Calculated properties

According to DFT (r2SCAN), amorphous SiO2/largely crystalline HfO2 with an oxide layer of 75% Al and 25% Ho (remark: a learned potential made the glass) has a change in threshold voltage of 0.084 V, a thickness increment Δt of 2.097 angstrom and an energy difference ΔE per cation relative to the parent oxide crystal of 0.302 eV.